Calculated properties

DFT (PBE) predicts that Ir3Si3VZr2 in Amm2, #38 has a unit cell volume (18 atoms) of 278.8 Å³. r2SCAN+rVV10 gives Sc2Te5V in C2, #5 a conventional cell volume (Z = 20) of 4526 Å³.